r2SCAN meta-GGA gives FeCo2GaN (iron cobalt gallium nitride) [P4/mmm, No. 123] a main component Vzz of the EFG tensor at Fe of -2.36 ×10²¹ V/m², an EFG asymmetry parameter η at the Fe site of 0.00, a main component Vzz of the EFG tensor at Co of -1.62 ×10²¹ V/m², an EFG asymmetry parameter η at the Co site of 0.79, an unsigned quadrupole coupling constant (QCC) of Co of 16.5 MHz and a highest ν_NQR(Co) of 3.29 MHz.
r2SCAN meta-GGA predicts that Na6CdSn2 intermetallic [C2/m, No. 12] has a calculated bandgap energy of 0.00 eV.
GGA-PBEsol gives LuCo2Ni [P4/mmm] a mean density of states in a window of roughly ±0.2 eV centred on EF of 1.150 states/eV per atom, a ⟨vF⟩ of 2.267 10⁵ m/s, a spin polarization near the Fermi level of -84.63 % and a largest local magnetic moment (spin contribution) of 1.271 Bohr magnetons.
r2SCAN meta-GGA predicts that A15 BiNb3 (remark: without LO-TO splitting) has an ω_max(Γ) of 216 cm-1.